Simulation summary

monoclinic CdAl₄O₇ (cadmium aluminum oxide) (C2/c), (1 0 0) facet, a half-occupied layer of CdO termination above AlO₂
functional: r2SCAN
occupied surface-state energy relative to the VBM: 0.11 eV
lowest empty surface level below the bottom of the conduction band: 0.22 eV
directionally averaged tensile surface stress: -1.6 N/m

RbLiPbO3 (P21/m)
functional: r2SCAN
optical dielectric constant calculated with r2SCAN: 3.70

hexagonal Hf₂V₃Ge (hafnium vanadium germanide) (P6₃/mmc)
functional: r2SCAN
worst-axis ρ0λ: 50.9 ×10⁻¹⁶ Ω m²
transport spin polarisation: -11 %

tetragonal Ru-Ir-Cu-Al compound RuIrCuAl (P4mm), Pd_Cu defect, on 1 of 8 sublattice sites
functional: r2SCAN
substitution energy: -0.4 eV

triclinic Cd₂ZnGaSi₂As₅S (P1)
functional: HSEsol
computed Eg (direct): 1.63 eV
computed fundamental gap including spin–orbit effects: 1.57 eV
volumetric mass density: 5.05 g cm⁻³
energy relative to the most stable decomposition products: 22 meV/atom

SnIrS4 (P2/m)
functional: r2SCAN+rVV10
atomic volume: 21 Å³/atom

tetragonal Zr-Pd-Cu compound Zr₂PdCu₂ (P4/mbm)
functional: r2SCAN
atomic volume: 17 Å³/atom

KMgCoCl6 (P312)
functional: r2SCAN+U+rVV10
3p orbital population per K atom (occupied states): 6.0
occupied K 3p band center relative to the valence band maximum: -11.29 eV
3d orbital population per Co atom (occupied states): 7.4
occupied Co 3d band center relative to the valence band maximum: -1.92 eV
3p orbital population per Cl atom (occupied states): 5.6
occupied Cl 3p band center relative to the valence band maximum: -1.59 eV

monoclinic Hg₂ZnCl₆ (mercury zinc chloride) (C2/c)
functional: r2SCAN+rVV10
atomic volume: 26 Å³/atom

triclinic C₂₂H₃₄CoN₂O₂₀Zn (P-1)
functional: r2SCAN+U+rVV10 shifted to the HSE06 gap
refractive index in the long-wavelength limit: 1.69
high-frequency dielectric constant: 2.84
refractive index at a wavelength of 589 nm: 1.72
optical anisotropy Δn in the long-wavelength limit: 0.268
589 nm birefringence: 0.300
Abbe number (νd): 28

tetragonal CsCaHF₂ (P4/mmm)
functional: r2SCAN
energy above the hull (EAH): 3 meV/atom
E_coh: 4.03 eV/atom
volumetric mass density: 3.77 g cm⁻³

monoclinic Au₂Ni₂V₂O₁₁ (gold nickel vanadium oxide) (C2/m)
functional: PBE+U
a-axis lattice constant: 14.66 Å
lattice constant b: 3.388 Å
c-axis length: 10.49 Å
lattice angle β of the conventional cell: 125.1 deg